Computed values

[r2SCAN+rVV10] Li3BaSr2BiSb2 (Amm2): energy above hull = 42 meV/atom, cohesive energy = 3.19 eV/atom, density = 4.86 g/cm³, formation energy with spin-orbit coupling = -1.055 eV/atom
[r2SCAN+rVV10] Sr3Ge2As4 (P21/c): energy above hull = 0.0 meV/atom, cohesive energy = 3.88 eV/atom, density = 4.81 g/cm³
[r2SCAN+rVV10] Rb2NaVS4 (Fddd): energy above hull = 45 meV/atom, cohesive energy = 3.81 eV/atom, density = 2.60 g/cm³
[DFT-r2SCAN] Sr2Pb2YCu3O8 (Pmna): energy above hull = 9 meV/atom, cohesive energy = 4.91 eV/atom, density = 7.23 g/cm³, formation energy with spin-orbit coupling = -1.899 eV/atom
[r2SCAN+rVV10] LiAuCl4 (C2/c): energy above hull = 0.0 meV/atom, cohesive energy = 2.83 eV/atom, density = 4.20 g/cm³, formation energy with spin-orbit coupling = -1.061 eV/atom
[r2SCAN+rVV10] ordered FrGa0.5Al0.5Se2 (C2): energy above hull = 2 meV/atom, density = 5.17 g/cm³, formation energy with spin-orbit coupling = -1.243 eV/atom
[r2SCAN+rVV10] C6H2F4 (P21/c): energy above hull = 319 meV/atom, cohesive energy = 5.20 eV/atom, density = 1.96 g/cm³
[r2SCAN+rVV10] CsLiPuS3 (P21/m): energy above hull = 6 meV/atom, cohesive energy = 4.27 eV/atom, density = 4.77 g/cm³, formation energy with spin-orbit coupling = -1.724 eV/atom